DFT results

With GGA-PBEsol, we obtain for Mo3Pd in Pm-3n a unit cell volume (8 atoms) of 120.7 Å³ and a volume per atom of 15.09 Å³.

With GGA-PBEsol, we obtain for AgAu$_2$ in I4/mcm, #140 a unit cell volume of 214.7 Å³ and a number of formula units Z of 4.

Calculations on La$_2$ZnFeO$_6$ in P2$_1$/c, #14 with r2SCAN+U yield a cell volume V (20 atoms) of 241.6 Å³ and a volume per atom of 12.08 Å³.

Calculations on Ba2Ge5N8 in Pmn21 with r²SCAN yield a unit cell volume of 434.1 Å³ and a number of formula units Z of 2.

With r2SCAN+D3(BJ), we obtain for Hg$_2$Cd$_4$Se$_3$Te$_3$ in P3m1, #156 a cell volume (12 atoms) of 379.0 Å³.

Calculations on SrMgTa$_2$N$_4$ in I-4m2, #119 with PET-OMat-S (machine-learned potential) yield a unit cell volume of 194.6 Å³, a number of atoms in the cell of 16 and a volume per atom of 12.16 Å³.

With GGA-PBE, we obtain for HfSi$_3$C$_3$Sn in Cm, #8 a cell volume of 231.6 Å³ and a number of atoms in the cell of 16.

Calculations on La$_3$Ru$_2$Ga$_3$ in C2/m, #12 with PET-OMat-S (machine-learned potential) yield a unit-cell volume of 379.4 Å³ and a number of formula units Z of 2.

Calculations on LiAs$_3$ in C2/m, #12 with LDA yield a conventional cell volume of 146.8 Å³ and a number of atoms in the cell of 8.

With PET-OMAD-S+D3(BJ) (machine-learned potential), we obtain for CaZnAsCl in R-3m, #166 a cell volume (hexagonal axes) of 517.5 Å³ and a number of formula units Z of 6.

Calculations on Ru$_2$N in P6$_3$/mmc, #194 with HSE yield a unit cell volume (Z = 2) of 64.51 Å³ and a volume per atom of 10.75 Å³.

With r²SCAN, we obtain for BaSr8Mo3O18 in P1 a cell volume (60 atoms) of 865.2 Å³.

Calculations on InBN2 in Cm with GGA-PBEsol yield a unit cell volume of 180.4 Å³ and a number of formula units Z of 4.

Calculations on CaTa$_2$O$_6$ in P4/mmm, #123 with SOGGA yield a conventional cell volume (9 atoms) of 120.4 Å³.

With GGA-PBE, we obtain for TmYFe4Ge4 in P4/mmm a cell volume (Z = 1) of 159.7 Å³.

Calculations on Ag$_2$CuIn in P4/mmm, #123 with GGA-PBEsol yield a cell volume (Z = 1) of 65.74 Å³.

With PW91, we obtain for NaGa$_2$ in I4/mmm, #139 a unit cell volume of 126.9 Å³, a number of formula units Z of 2 and a volume per atom of 21.15 Å³.

With GGA-PBE, we obtain for TiMoS$_5$ in Pm, #6 a volume of the unit cell of 162.1 Å³ and a number of formula units Z of 1.

With PET-OMat-S (machine-learned potential), we obtain for CrPt$_6$P in P4/mmm, #123 a unit cell volume of 120.8 Å³ and a number of atoms in the cell of 8.

Calculations on Hf8CuRuRh2 in I4/mmm with SOGGA11 yield a unit cell volume of 463.1 Å³ and a number of atoms in the cell of 24.

With rigid-ion Morse (force field), we obtain for MgZn$_2$O$_3$ in P3m1, #156 a unit-cell volume of 141.2 Å³ and a number of formula units Z of 2.

With mBEEF, we obtain for Sr2PdPtAs2 in Pc a unit-cell volume (Z = 2) of 278.7 Å³ and a volume per atom of 23.22 Å³.

With BLYP, we obtain for zinc-blende InAs in F-43m a cell volume of 251.8 Å³ and a number of atoms in the cell of 8.

With r²SCAN, we obtain for BaPt$_2$Ga$_2$ in P4/nmm, #129 a cell volume of 210.3 Å³, a number of atoms in the cell of 10 and a volume per atom of 21.03 Å³.

Calculations on MoPt$_3$Si$_5$ in P3m1, #156 with GGA-PBEsol yield a unit cell volume of 145.2 Å³ and a number of atoms in the cell of 9.

With r2SCAN+U, we obtain for KNpF$_6$ in P-31c, #163 a unit-cell volume (16 atoms) of 321.0 Å³.

Calculations on YCuP2 in I-4m2 with r²SCAN yield a conventional cell volume of 140.5 Å³ and a number of atoms in the cell of 8.

Calculations on zinc-blende PbS with LDA yield a unit-cell volume (Z = 4) of 272.3 Å³.

With r2SCAN+rVV10, we obtain for Ba$_2$ScVO$_6$ in R-3m, #166 a cell volume (hexagonal axes) of 819.0 Å³, a number of atoms in the cell of 60 and a volume per atom of 13.65 Å³.

Calculations on GeTa3C3Sn in Amm2 with r²SCAN yield a unit cell volume of 269.5 Å³ and a number of formula units Z of 2.

Calculations on SnGeSTe in R3m, #160 with HSE yield a cell volume (hexagonal axes) of 317.9 Å³ and a number of atoms in the cell of 12.

With LDA, we obtain for NbReS$_2$Se$_2$ in P3m1, #156 a volume of the conventional unit cell of 225.0 Å³ and a number of formula units Z of 2.